Simulation summary

Crystal; Symmetry; Method; Remark; Pugh's ductility index (B/G); v_l [km s⁻¹]; Transverse sound velocity [km s⁻¹]; Average speed of sound [km s⁻¹]; Θ_D [K]; Minimum phonon thermal conductivity [W m⁻¹ K⁻¹]
BiInIrO6; P-31c; r²SCAN; -; 2.18; 4.80; 2.56; 2.86; 359; 0.98
YPt7P2; I4/mmm; r²SCAN; metallic, and in good metals electrons carry most of the heat; 4.36; 4.14; 1.74; 1.96; 231; 0.66
Eu2OI2; Ibam; r²SCAN+rVV10; -; 2.60; 2.75; 1.39; 1.56; 150; 0.32
Ag3Au4; Immm; r²SCAN; metallic, and in good metals electrons carry most of the heat; 4.66; 3.34; 1.36; 1.54; 177; 0.50
Pd3Al; I4/mcm; r²SCAN; metallic, and in good metals electrons carry most of the heat; 3.55; 4.94; 2.23; 2.52; 307; 0.88
Pd4Pt; R-3m; r²SCAN; metallic, and in good metals electrons carry most of the heat; 3.40; 4.51; 2.07; 2.33; 282; 0.79
MnPdSb4; P2/m; r²SCAN; metallic, and in good metals electrons carry most of the heat; 2.22; 3.70; 1.96; 2.20; 226; 0.51
Na3Ga3Te2O12; Ia-3d; r²SCAN; -; 1.80; 6.26; 3.53; 3.93; 514; 1.4
ZrNb3O6; R-3; r²SCAN; -; 2.26; 6.53; 3.44; 3.85; 475; 1.3
CeS2Br2; C2/m; r²SCAN+rVV10; -; 2.03; 2.51; 1.37; 1.53; 147; 0.30
WNi6Ag; P4/mmm; r²SCAN; metallic, and in good metals electrons carry most of the heat; 2.29; 5.49; 2.89; 3.23; 422; 1.2
V5Mn4Ga; P4/mmm; r²SCAN; metallic, and in good metals electrons carry most of the heat; 1.36; 5.35; 3.26; 3.60; 449; 1.2